La6Si2Bi (Immm) | r2SCAN | energy above the convex hull: 47 meV atom⁻¹ | energy of cohesion: 4.58 eV atom⁻¹ | electronic density of states at the Fermi level N(EF): 0.71 per eV per atom | band value of the electronic specific heat coefficient: 15.03 mJ/(mol K²) | density: 6.46 g/cm³ | formation energy with SOC: -0.662 eV atom⁻¹